Simulation summary

## Zr5YN6 in C2/m
r2SCAN results
density ρ: 7.02 g/cc
energy relative to the most stable decomposition products: 22 meV/atom
cohesive energy (E_coh): 7.04 eV per atom
total density of states (TDOS) at EF: 0.31 per eV per atom

## KF in P6_3/mmc
r²SCAN+rVV10 results
density ρ: 2.63 g/cc
energy relative to the most stable decomposition products: 15 meV/atom
cohesive energy (E_coh): 3.86 eV per atom
lab value: KF (Fm-3m): cohesive energy 3.81 eV per atom; KF (cubic, Fm-3m): density 2.5257 g/cm³ (single crystal, 298 K)

## Ta2Os4ZnSn in P4/mmm
HSE06 results
density ρ: 17.61 g/cc
energy relative to the most stable decomposition products: -14 meV/atom

## GaCdSbS in R3m
r2SCAN results
density ρ: 5.13 g/cc
energy relative to the most stable decomposition products: 13 meV/atom
cohesive energy (E_coh): 2.86 eV per atom

## Zn2Ni4Ti3Hf3 in I4mm, I4mm atomic arrangement with 44% mixed pairs
r2SCAN results
density ρ: 9.526 g/cc
nearest-neighbor distance averaged over all atoms: 2.651 angstrom
cell parameter a: 4.229 angstrom
c: 20.36 angstrom

## amorphous Fe74Si13B9Zr3Cu1
r2SCAN results
remark: a learned potential made the glass
density ρ: 7.05 g/cc

## SnZrBi2S6 in Pmn2_1, spin polarisation off
r²SCAN+rVV10 results
density ρ: 5.36 g/cc
cohesive energy (E_coh): 4.15 eV per atom

## ordered Hf0.75Ti0.25V2 in Cm
r2SCAN results
density ρ: 8.43 g/cc